Simulation summary

When FeCo₂Sn₃ [#51] is calculated with r²SCAN, the Wad on α-Al2O3(0001) (r2SCAN) is 0.89 J/m2 and the wetting ratio on sapphire(0001) (r2SCAN) is 0.36.
We ran r²SCAN on Mn₃Ta₂Se₈ [#55] and found that its d ln μ/d ln V of the magnetic moment μ is 0.36 and its hydrostatic bulk modulus is 21.0 GPa.
When Ba₄AsOTe [#63] is calculated with r²SCAN+rVV10, the electric field gradient (EFG) Vzz at arsenic nuclei is -4.79 ×10²¹ V/m², the As-site field-gradient asymmetry parameter is 0.93, the modulus of the arsenic nuclear quadrupole coupling e²Qq/h is 36.0 MHz, the highest-frequency As NQR line is 20.5 MHz, the electric field gradient (EFG) Vzz at oxygen nuclei is 3.39 ×10²¹ V/m² and the O-site field-gradient asymmetry parameter is 0.09.
We ran r²SCAN on PtInF₆ [#2] and found that its me* is 2.20 m_0.
We ran r²SCAN+U on Ca₂NbVO₆ [#2] and found that its K/G is 1.92, its P-wave velocity VP is 8.12 km s⁻¹, its transverse acoustic velocity is 4.50 km s⁻¹, its Debye velocity is 5.01 km s⁻¹, its θD is 657 K and its minimum lattice thermal conductivity κ_min is 1.8 W m-1 K-1.
When Nb₃Au [#123] is calculated with MS2, the electronic density of states near the Fermi level (within about 0.2 eV) is 1.005 states/eV per atom and the average electron speed at the Fermi level is 3.331 10⁵ m/s.
We ran r²SCAN+rVV10 on a film of orthorhombic PtSi (011) on trigonal La₂O₃ (01-11) (remark: this method failed a lab check: work of separation) and found that its work of separation is 1.76 J/m2.
We ran HSE06 + SOC on holes in Li₂VO₂(PO₄) [#33] (remark: The holes are so heavy that they may hop rather than move in bands, which the calculation assumes) and found that its maximum S²σ/τ at 300 K is 8.9 ×10¹⁰ W/(m K² s), its maximum S²σ/τ at 600 K is 9.3 ×10¹⁰ W/(m K² s) and its maximum S²σ/τ at 900 K is 9.7 ×10¹⁰ W/(m K² s).
We ran HSE06 + SOC on free carriers (electrons) in BaYAgSe₃ [#63] and found that its Seebeck coefficient α for a doping density of 1e+18/cm³ at 900 K is -593 μV/K, its Seebeck coefficient α for a doping density of 1e+19/cm³ at 900 K is -395 μV/K, its Seebeck coefficient α for a doping density of 1e+20/cm³ at 900 K is -207 μV/K and its Seebeck coefficient α for a doping density of 1e+21/cm³ at 900 K is -67 μV/K.
We ran r²SCAN+rVV10 on the 119Sn Mössbauer spectrum of SnBi [Fmmm] and found that its Sn Mössbauer shift δ (w.r.t. CaSnO₃ or SnO₂) is 2.58 mm/s, its Sn quadrupole splitting is -0.51 mm/s, its electric field gradient (EFG) Vzz at tin nuclei is 5.69 ×10²¹ V/m² and its Sn-site field-gradient asymmetry parameter is 0.71.
When Al at an interstitial site in dysprosium oxide [#206] is calculated with DD-RSH-CAM, the emission linewidth at 300 K for hole capture by the +2 charge state is 0.66 eV.
We ran r²SCAN on CaFeRuAs2 [I-4m2] and found that its electric field gradient (EFG) Vzz at calcium nuclei is -0.99 ×10²¹ V/m², its Ca-site field-gradient asymmetry parameter is 0.14, its modulus of the calcium nuclear quadrupole coupling e²Qq/h is 0.974 MHz, its highest-frequency Ca NQR line is 0.208 MHz, its electric field gradient (EFG) Vzz at iron nuclei is 2.12 ×10²¹ V/m² and its Fe-site field-gradient asymmetry parameter is 0.08.
We ran r²SCAN+rVV10 on BaSr2SnCl8 [Pmmm] and found that its mean Ba Bader volume is 25.7 Å³, its mean Sr Bader volume is 18.8 Å³, its mean Sn Bader volume is 22.2 Å³ and its mean Cl Bader volume is 31.3 Å³.
When a S vacancy in BiRhS [#198] (at the defect's most favorable μ limit) is calculated with r²SCAN with HSE06 band edges, the defect formation energy at the valence band maximum (q = 0) is 1.69 eV.
We ran r²SCAN+rVV10 shifted to the HSE06 gap on KNbBr6 [F-43m] and found that its refractive index in the long-wavelength limit is 2.18, its ion-clamped dielectric constant is 4.75, its RI at 589 nm is 2.57, its energy at which direct absorption first reaches 1 per micrometre is 2.27 eV, its calculated absorption onset relative to the band gap is 0.11 eV and its energy at which direct absorption first reaches 10 per micrometre is 2.65 eV.
We ran r²SCAN+rVV10 on Sr₈N₄S [#216] and found that its Sr–N nearest-neighbor distance is 2.62 Å and its Sr–S nearest-neighbor distance is 2.80 Å.
When RhRu₇ [#225] is calculated with r²SCAN, the crystal density is 12.41 g/cm^3, the mean nearest-neighbour distance is 2.677 Å, the cell length a is 7.570 Å and the mean Ru-site bond distance (CN = 12) is 2.677 Å.
We ran r²SCAN on ErTmAu₂ [#225] and found that its incompressibility is 103 GPa.
When Se-site Cl in Ba₂TeSe₂ [#139] is calculated with r²SCAN+rVV10 with HSE06 band edges, the ZPL position for hole capture by a center of charge 0 is 1.16 eV, the relaxation energy for hole capture in charge state 0 is 0.93 eV, the avg. phonon energy (h⁺ capture at q = 0) is 16 meV, the lower-bound Huang-Rhys factor for capture of a hole by the defect with charge 0 is 58.3 and the ΔEb (classical, nonradiative hole capture, q = 0) is 0.01 eV.
We ran r²SCAN on HfTiCu [#107] and found that its resistivity–mean free path product along the worst axis is 33.2 ×10⁻¹⁶ Ω m².
We ran HSE on Cs₃Pd₂Br₇ [#139] and found that its calculated smallest direct gap is 1.62 eV.
When Sc₄BiS₃ [#47] is calculated with r²SCAN, the electronic density of states near the Fermi level (within about 0.2 eV) is 0.502 states/eV per atom.
When holes in Ca₂ZnSi₂O₇ [#113] is calculated with r²SCAN + SOC, the maximum S²σ/τ at 300 K is 7.5 ×10¹⁰ W/(m K² s), the maximum S²σ/τ at 600 K is 13 ×10¹⁰ W/(m K² s) and the maximum S²σ/τ at 900 K is 15 ×10¹⁰ W/(m K² s).
We ran r²SCAN on MgZn2O3 [Imm2] and found that its stiffness matrix element C44 is 72.1 GPa, its stiffness matrix element C55 is 72.7 GPa and its stiffness matrix element C66 is 21.0 GPa.